| compound | space group | case | functional | result |
|---|---|---|---|---|
| ErRhGa | Pnma | - | r²SCAN | shear modulus μ 32.3 GPa; Young modulus 89.2 GPa; lateral contraction ratio ν 0.38; ρ 10.3 g cm⁻³; bulk modulus 123 GPa; universal anisotropic index 1.4 |
| La8SnBi5 | I-4, No. 82 | - | r2SCAN+rVV10 | average La Bader charge 1.29 e; average Sn Bader charge -1.91 e; average Bi Bader charge -1.68 e |
| SrHfO3 | Pnma | Nb on Hf's site | DD-RSH-CAM | (+1/0) level relative to the valence band maximum 4.83 eV; (+1/0) level's depth below the conduction band minimum 2.38 eV; (0/-1) level relative to the valence band maximum 5.45 eV; (0/-1) level's depth below the conduction band minimum 1.75 eV; (-1/-2) level relative to the valence band maximum 6.19 eV; (-1/-2) level's depth below the conduction band minimum 1.02 eV |
| MgHfZr | P4/nmm, No. 129 | - | r²SCAN | imaginary dielectric function ε2 (interband only) at 0.5 eV 56; imaginary dielectric function ε2 (interband only) at 0.75 eV 49; imaginary dielectric function ε2 (interband only) at 1 eV 49; imaginary dielectric function ε2 (interband only) at 1.25 eV 43; imaginary dielectric function ε2 (interband only) at 1.5 eV 29; imaginary dielectric function ε2 (interband only) at 2 eV 24 |